First-principles data

With DFT-r2SCAN, we obtain for Pd4AgSe in P21/m a hull distance of 47 meV atom⁻¹, a cohesive energy per atom of 3.75 eV/atom, a total density of states (TDOS) at EF of 0.72 per eV per atom, an unrenormalized Sommerfeld coefficient γ0 of 10.14 mJ/(mol K²) and a ρ_calc of 10.16 g/cm^3.
With r2SCAN+rVV10, we obtain for Rb2AgCuBr4Cl2 in I4/mmm a hull distance of 17 meV atom⁻¹, a cohesive energy per atom of 2.92 eV/atom, a total density of states (TDOS) at EF of 0.20 per eV per atom, an unrenormalized Sommerfeld coefficient γ0 of 4.6 mJ/(mol K²) and a ρ_calc of 4.46 g/cm^3.
With DFT-r2SCAN, we obtain for Sr6Rh2Pd in P-31m a hull distance of 56 meV atom⁻¹, a cohesive energy per atom of 3.10 eV/atom, a total density of states (TDOS) at EF of 0.45 per eV per atom, an unrenormalized Sommerfeld coefficient γ0 of 9.54 mJ/(mol K²) and a ρ_calc of 4.21 g/cm^3.
With DFT-r2SCAN, we obtain for LaMg2Sn in P4/mmm a hull distance of 91 meV atom⁻¹, a cohesive energy per atom of 3.09 eV/atom, a total density of states (TDOS) at EF of 0.41 per eV per atom, an unrenormalized Sommerfeld coefficient γ0 of 3.92 mJ/(mol K²), a ρ_calc of 4.73 g/cm^3 and a heat of formation with spin-orbit effects included of -0.441 eV/atom.